Simulation summary

We ran r2SCAN+rVV10 on Tl3Sc3ZrTe8 [R-3m] and found that its unit cell volume (hexagonal axes, 45 atoms) is 1462 Å³.
When ZnO [F-43m] is calculated with r2SCAN+rVV10, the unit cell volume (8 atoms) is 93.52 Å³.
When AgH4WNS4 [I-4] is calculated with LDA, the unit cell volume is 335.6 Å³ and the number of atoms in the cell is 22.
We ran r²SCAN on Ho2O2(SO4) [C2/c] and found that its unit cell volume is 414.4 Å³ and its number of atoms in the cell is 36.
When Ta3CN [P6_3mc] is calculated with r²SCAN, the unit cell volume is 124.5 Å³ and the number of atoms in the cell is 10.
We ran r²SCAN on KCu4Se3 [P4/mmm] and found that its unit cell volume (8 atoms) is 155.4 Å³.
When ErNi2Al3 [P6/mmm] is calculated with r²SCAN, the unit cell volume is 277.7 Å³ and the number of atoms in the cell is 18.
We ran r2SCAN+U on Sr4Co3IrO12 [P1] and found that its unit cell volume (20 atoms) is 240.4 Å³.
We ran MEAM (force field) on FeCoNi10 [C2/m] and found that its unit cell volume (Z = 2) is 265.3 Å³ and its volume per atom is 11.06 Å³.
When GePbSi3C4Sn [P1] is calculated with PET-OMAD-S (machine-learned potential), the unit cell volume is 144.7 Å³ and the number of atoms in the cell is 10.
We ran HSE06 on tetragonal CaTiO3 [I4/mcm] and found that its unit cell volume is 222.4 Å³ and its number of atoms in the cell is 20.
When InGaP2 [P3m1] is calculated with PET-OMAD-S (machine-learned potential), the unit cell volume (8 atoms) is 182.0 Å³.
When Sn5GeC4 [Imm2] is calculated with HSE06, the unit cell volume is 357.6 Å³ and the number of atoms in the cell is 20.
We ran r²SCAN on hcp Al [P6_3/mmc] and found that its unit cell volume (2 atoms) is 31.87 Å³.
When HfZrTi2Nb2N6 [P3m1] is calculated with PBEsol, the unit cell volume is 251.1 Å³ and the number of atoms in the cell is 24.
When chalcopyrite CuGaS2 is calculated with r²SCAN, the unit cell volume is 297.6 Å³ and the number of formula units Z is 4.
We ran HSE06 on MgLa2ZrO6 [R3] and found that its unit cell volume (hexagonal axes, 30 atoms) is 397.0 Å³ and its volume per atom is 13.23 Å³.
We ran SOGGA on TaCuGe [P63/mmc] and found that its unit cell volume is 85.98 Å³ and its number of formula units Z is 2.
When CsCuO [I4/mmm] is calculated with optB88-vdW, the unit cell volume (24 atoms) is 600.1 Å³.
When ThCo11 [I4_1/amd] is calculated with r²SCAN, the unit cell volume is 601.0 Å³ and the number of atoms in the cell is 48.
When NO3Cl [Cmc2_1] is calculated with r2SCAN+D4, the unit cell volume (Z = 4) is 319.8 Å³.
We ran PBEsol on MgCdSeTe [R3m] and found that its unit cell volume (hexagonal axes) is 362.6 Å³ and its number of formula units Z is 3.
When Be3ZnPo4 [Pmn21] is calculated with HSE06+D3, the unit cell volume (Z = 2) is 401.4 Å³.
We ran PBE on 2H-SiGe and found that its unit cell volume is 88.31 Å³ and its number of formula units Z is 2.